Simulation summary

formula  space group  method  remark  result
Ga2 Pd2 U1  I4/mmm  MACE-MPA-0 (machine-learned potential)  -  cell volume V 186.1 Å³; number of atoms in the cell 10
O3-NaScO2  R-3m  DFT (r2SCAN)  -  cell volume V (hexagonal axes) 140.2 Å³; number of atoms in the cell 12
H1 In4 Ni2 Sc3  P$\bar{6}$  DFT (r2SCAN)  -  cell volume V 174.0 Å³; number of formula units Z 1; volume per atom 17.40 Å³
Ge2 La1 Ni2  I4/mmm  DFT (r2SCAN)  -  cell volume V 173.3 Å³; number of atoms in the cell 10
MgRh2In  P4/mmm  rev-vdW-DF2  -  cell volume V 62.93 Å³; number of formula units Z 1
Y2Pd5Si2  P4/mmm  DFT (r2SCAN)  -  cell volume V 153.5 Å³; number of atoms in the cell 9; volume per atom 17.06 Å³
hexagonal cerium(III) oxide  -  BEEF-vdW  -  cell volume V 81.05 Å³; number of formula units Z 1
Gd1 Mg4  R$\bar{3}$m  DFT-PBE  -  cell volume V (hexagonal axes) 375.5 Å³; number of formula units Z 3
Br8 In3 Tl1  C2/m  r2SCAN+rVV10  -  cell volume V 882.2 Å³; number of atoms in the cell 24; volume per atom 36.76 Å³
B27-titanium monoboride  -  PET-MAD-S 1.6 (machine-learned potential)  -  cell volume V (8 atoms) 85.12 Å³; volume per atom 10.64 Å³
MnRu3Si4  R3  DFT (r2SCAN)  -  cell volume V (hexagonal axes) 1236 Å³; number of atoms in the cell 96; volume per atom 12.88 Å³
TiVZn4  F-43m  hybrid DFT (HSE06)  not the ground state  cell volume V (Z = 4) 359.1 Å³
Ag1 Al3 Ba1  I4mm  DFT (r2SCAN)  -  cell volume V (10 atoms) 235.0 Å³; volume per atom 23.50 Å³
Sc3SiC  Pm-3m  DFT (r2SCAN)  -  cell volume V 86.27 Å³; number of atoms in the cell 5
Ba1 N2 Sn1  I$\bar{4}$2d  DFT (r2SCAN)  -  cell volume V (16 atoms) 296.7 Å³
Ni3In4Sn  P4mm  optB88-vdW  -  cell volume V 152.3 Å³; number of atoms in the cell 8
Ca1 Co1 Mn1 P2  I$\bar{4}$m2  PET-OMat-S (machine-learned potential)  -  cell volume V 147.7 Å³; number of formula units Z 2
HfSn3Se8  P-3m1  r2SCAN+D3(BJ)  -  cell volume V (12 atoms) 313.7 Å³
Co1 Ni1 Si2  Pmm2  PET-OMat-S (machine-learned potential)  -  cell volume V (4 atoms) 45.65 Å³; volume per atom 11.41 Å³
Al2 As2 Ga1 Sb1  Imm2  DFT (r2SCAN)  -  cell volume V 297.8 Å³; number of atoms in the cell 12
ZnGa2SnP4  I-42m  DFT (r2SCAN)  -  cell volume V 342.4 Å³; number of formula units Z 2
Pb3SnS2Se2  Pmm2  DFT (r2SCAN)  -  cell volume V (Z = 1) 221.7 Å³; volume per atom 27.71 Å³
Al6 Tb1 Th2  P6/mmm  DFT (r2SCAN)  -  cell volume V (9 atoms) 206.4 Å³
Cu3 Mg2 Zn1  P6$_3$/mmc  DFT (r2SCAN)  -  cell volume V 172.2 Å³; number of atoms in the cell 12
In3GaSb4  P-43m  BEEF-vdW  -  cell volume V 285.4 Å³; number of formula units Z 1; volume per atom 35.67 Å³
Cd1 Hg4 S1 Se2 Te2  Cm  SevenNet-l3i5 (machine-learned potential)  -  cell volume V 643.8 Å³; number of formula units Z 2
Al5 Be1 Cu5 Mg9 Te20  I$\bar{4}$  r2SCAN+rVV10  -  cell volume V (Z = 2) 2360 Å³
C3 Si5  P$\bar{4}$3m  PBEsol+D3  -  cell volume V (Z = 1) 100.4 Å³
Al2 Co1 Ni1  Pmc2$_1$  DFT-PBEsol  -  cell volume V 94.69 Å³; number of atoms in the cell 8
B4N3As  P-6m2  GFN1-xTB (tight binding)  doubtful: it relaxed to a cell whose proportions differ from the given one's by over 8%  cell volume V 84.05 Å³; number of atoms in the cell 8
NaAu  Fm-3m  DFT (LDA)  -  cell volume V 188.0 Å³; number of formula units Z 4
LiRaCl3  P4/mbm  r2SCAN+rVV10  -  cell volume V (10 atoms) 235.2 Å³